Computed values

| crystal | space group | system | theory | remark | result |
|---|---|---|---|---|---|
| α-tin(II) tungstate | - | free holes | HSE06+SOC | - | Seebeck coefficient at 300 K (doping 1e+18 per cm³) 706 μV/K; Seebeck coefficient at 300 K (doping 1e+19 per cm³) 508 μV/K; Seebeck coefficient at 300 K (doping 1e+20 per cm³) 310 μV/K; Seebeck coefficient at 300 K (doping 1e+21 per cm³) 122 μV/K |
| MnP4 | Cc | holes | HSE06+SOC | - | Seebeck coefficient at 300 K (doping 1e+18 per cm³) 557 μV/K; Seebeck coefficient at 300 K (doping 1e+19 per cm³) 360 μV/K; Seebeck coefficient at 300 K (doping 1e+20 per cm³) 173 μV/K; Seebeck coefficient at 300 K (doping 1e+21 per cm³) 65 μV/K |
| beta-trigermanium tetranitride | P63/m, no. 176 | negative charge carriers (e⁻) | r2SCAN+SOC | - | Seebeck coefficient at 300 K (doping 1e+18 per cm³) -320 μV/K; Seebeck coefficient at 300 K (doping 1e+19 per cm³) -141 μV/K; Seebeck coefficient at 300 K (doping 1e+20 per cm³) -38 μV/K |
| Ba2BiO4 | P1 | holes | r2SCAN+SOC | The undoped crystal's own electrons and holes change the coefficient by 10 μV/K or more up to 10¹⁹ per cm³ at 300 K, up to 10²⁰ at 600 K and up to 10²⁰ at 900 K, and the second set's often at heavier doping and lower temperature too. Those values, of which some even have their sign reversed, hang on the gap, and on giving electrons and holes the same relaxation time. r2SCAN usually makes a gap too narrow. HSE06 gives these bands a gap of 0.59 eV | Seebeck coefficient at 300 K (doping 1e+18 per cm³) 118 μV/K; Seebeck coefficient at 300 K (doping 1e+19 per cm³) 333 μV/K; Seebeck coefficient at 300 K (doping 1e+20 per cm³) 153 μV/K; Seebeck coefficient at 300 K (doping 1e+21 per cm³) 21 μV/K |
| Hg3AsS4Cl | P63mc | holes | HSE06+SOC | - | Seebeck coefficient at 300 K (doping 1e+18 per cm³) 664 μV/K; Seebeck coefficient at 300 K (doping 1e+19 per cm³) 466 μV/K; Seebeck coefficient at 300 K (doping 1e+20 per cm³) 267 μV/K |
| BaCu2P2S6 | P-1, no. 2 | free holes | HSE06+SOC | - | Seebeck coefficient at 300 K (doping 1e+18 per cm³) 586 μV/K; Seebeck coefficient at 300 K (doping 1e+19 per cm³) 390 μV/K; Seebeck coefficient at 300 K (doping 1e+20 per cm³) 214 μV/K; Seebeck coefficient at 300 K (doping 1e+21 per cm³) 92 μV/K |
| CuInTeS | I212121 | holes | r2SCAN+SOC | The undoped crystal's own electrons and holes change the coefficient by 10 μV/K or more up to 10¹⁸ per cm³ at 300 K, up to 10¹⁹ at 600 K and up to 10²⁰ at 900 K, and the second set's often at heavier doping and lower temperature too. Those values, of which some even have their sign reversed, hang on the gap, and on giving electrons and holes the same relaxation time. r2SCAN usually makes a gap too narrow. HSE06 gives these bands a gap of 0.71 eV | Seebeck coefficient at 300 K (doping 1e+18 per cm³) 369 μV/K; Seebeck coefficient at 300 K (doping 1e+19 per cm³) 259 μV/K; Seebeck coefficient at 300 K (doping 1e+20 per cm³) 132 μV/K; Seebeck coefficient at 300 K (doping 1e+21 per cm³) 62 μV/K |
| copper(I) tetrathiophosphate (Cu3PS4) | I-42m, no. 121 | negative charge carriers (e⁻) | HSE06+SOC | - | Seebeck coefficient at 300 K (doping 1e+18 per cm³) -499 μV/K; Seebeck coefficient at 300 K (doping 1e+19 per cm³) -304 μV/K; Seebeck coefficient at 300 K (doping 1e+20 per cm³) -133 μV/K; Seebeck coefficient at 300 K (doping 1e+21 per cm³) -47 μV/K |
| scandium dioxide (ScO2) | C2/m, no. 12 | free holes | HSE06+SOC | - | Seebeck coefficient at 300 K (doping 1e+18 per cm³) 705 μV/K; Seebeck coefficient at 300 K (doping 1e+19 per cm³) 507 μV/K; Seebeck coefficient at 300 K (doping 1e+20 per cm³) 311 μV/K; Seebeck coefficient at 300 K (doping 1e+21 per cm³) 135 μV/K |
| SmMgGa | P-62m | electrons | r2SCAN+SOC | The undoped crystal's own electrons and holes change the coefficient by 10 μV/K or more up to 10²¹ per cm³ at 300 K, up to 10²¹ at 600 K and up to 10²¹ at 900 K, and the second set's often at heavier doping and lower temperature too. Those values hang on the overlap, and on giving electrons and holes the same relaxation time. r2SCAN can close a real gap. In the DFT code and without spin-orbit coupling, HSE06 gives these bands no gap | Seebeck coefficient at 300 K (doping 1e+18 per cm³) -26 μV/K; Seebeck coefficient at 300 K (doping 1e+19 per cm³) -27 μV/K; Seebeck coefficient at 300 K (doping 1e+20 per cm³) -29 μV/K; Seebeck coefficient at 300 K (doping 1e+21 per cm³) -36 μV/K |
| stannite-type Cu2ZnGeTe4 | - | negative charge carriers (e⁻) | r2SCAN+SOC | The undoped crystal's own electrons and holes change the coefficient by 10 μV/K or more up to 10²⁰ per cm³ at 300 K, up to 10²⁰ at 600 K and up to 10²⁰ at 900 K, and the second set's often at heavier doping and lower temperature too. Those values hang on the overlap, and on giving electrons and holes the same relaxation time. r2SCAN can close a real gap. HSE06 gives these bands a gap of 0.22 eV | Seebeck coefficient at 300 K (doping 1e+18 per cm³) -6 μV/K; Seebeck coefficient at 300 K (doping 1e+19 per cm³) -8 μV/K; Seebeck coefficient at 300 K (doping 1e+20 per cm³) -28 μV/K; Seebeck coefficient at 300 K (doping 1e+21 per cm³) -27 μV/K |
| GaAlP2 | P-4m2, no. 115 | free holes | r2SCAN+SOC | - | Seebeck coefficient at 300 K (doping 1e+18 per cm³) 550 μV/K; Seebeck coefficient at 300 K (doping 1e+19 per cm³) 356 μV/K; Seebeck coefficient at 300 K (doping 1e+20 per cm³) 180 μV/K; Seebeck coefficient at 300 K (doping 1e+21 per cm³) 53 μV/K |
| Ag2S | P212121 | electrons | HSE06+SOC | - | Seebeck coefficient at 300 K (doping 1e+18 per cm³) -199 μV/K; Seebeck coefficient at 300 K (doping 1e+19 per cm³) -125 μV/K; Seebeck coefficient at 300 K (doping 1e+20 per cm³) -26 μV/K |
| Te3Se4 | C2/m, no. 12 | negative charge carriers (e⁻) | r2SCAN+SOC | The undoped crystal's own electrons and holes change the coefficient by 10 μV/K or more up to 10²¹ per cm³ at 300 K, up to 10²¹ at 600 K and up to 10²¹ at 900 K, and the second set's often at heavier doping and lower temperature too. Those values, of which some even have their sign reversed, hang on the overlap, and on giving electrons and holes the same relaxation time. r2SCAN can close a real gap. HSE06 gives these bands no gap | Seebeck coefficient at 300 K (doping 1e+18 per cm³) 0 μV/K; Seebeck coefficient at 300 K (doping 1e+19 per cm³) 1 μV/K; Seebeck coefficient at 300 K (doping 1e+20 per cm³) 2 μV/K; Seebeck coefficient at 300 K (doping 1e+21 per cm³) 11 μV/K |
| InAsS | P21/m, no. 11 | negative charge carriers (e⁻) | r2SCAN+SOC | The undoped crystal's own electrons and holes change the coefficient by 10 μV/K or more up to 10²⁰ per cm³ at 300 K, up to 10²⁰ at 600 K and up to 10²¹ at 900 K, and the second set's often at heavier doping and lower temperature too. Those values hang on the overlap, and on giving electrons and holes the same relaxation time. r2SCAN can close a real gap. HSE06 gives these bands no gap | Seebeck coefficient at 300 K (doping 1e+21 per cm³) -40 μV/K |
| SnB2S4 | Cccm, no. 66 | negative charge carriers (e⁻) | HSE06+SOC | - | Seebeck coefficient at 300 K (doping 1e+18 per cm³) -556 μV/K; Seebeck coefficient at 300 K (doping 1e+19 per cm³) -360 μV/K; Seebeck coefficient at 300 K (doping 1e+20 per cm³) -184 μV/K; Seebeck coefficient at 300 K (doping 1e+21 per cm³) -74 μV/K |